Calculated properties

Formula	Symmetry	Functional	Remark	Total spin moment [μB/formula unit]
AlCuTeS	I2<sub>1</sub>2<sub>1</sub>2<sub>1</sub>	DFT-HSE06	-	0.00
Os<sub>2</sub>PaSi<sub>2</sub>	I4/mmm	DFT-r2SCAN	the magnetic order is undecided	0.2
PbTlF<sub>3</sub>	Pnma	r2SCAN+rVV10	-	0.00
Th<sub>2</sub>CN	R-3m	r2SCAN+rVV10	-	0.00
W<sub>7</sub>Ba<sub>24</sub>SeO<sub>48</sub>	Fm-3m	DFT-HSE06	-	0.00
SbNH<sub>3</sub>Cl<sub>7</sub>	R3	r2SCAN+D4	-	0.00
Na2MgHfO4	P2/m	DFT-r2SCAN	-	0.00
Pt<sub>2</sub>Tm	Fd-3m	r2SCAN+D3	4f moments left out	0.00
Al<sub>3</sub>MgCa<sub>2</sub>	R-3m	DFT-PBEsol	-	0.00
Cs3Si2O3(OH)5	Cm	DFT-r2SCAN	-	0.00
SrAs	P-62m	r2SCAN+rVV10	-	0.00
Cr2F5	C2/c	LDA+U	other calculations of this phase find no net moment	7.0
UPO	P4/nmm	BEEF-vdW	another spin order may be lower	2.44
FeAuIBr<sub>3</sub>	P1	r2SCAN+D3(BJ)	-	0.00
MnLiTe<sub>2</sub>	P-31m	DFT-r2SCAN	-	4.03
SrGa2O(BO3)2	R-3c	DFT-r2SCAN	-	0.00
SnZnV<sub>6</sub>	I4<sub>1</sub>/amd	DFT-r2SCAN	-	0.00
NbHf<sub>2</sub>TiO<sub>8</sub>	Cmm2	DFT-r2SCAN	another spin order may be lower	1.00
TiFe<sub>2</sub>CaO<sub>6</sub>	R3	TPSS	-	0.00
ReMnSr<sub>2</sub>O<sub>6</sub>	Fm-3m	DFT-r2SCAN	doubtful	2.73
CsFeP2O7	P21/c	r2SCAN+U	-	0.00
chalcopyrite InLiTe<sub>2</sub>	-	HSEsol	-	0.00
Sn<sub>2</sub>Nb<sub>2</sub>Ta<sub>3</sub>Ti	Pmm2	DFT-PBE	-	0.00
BeNaF<sub>3</sub>	C2/c	r2SCAN+rVV10	-	0.00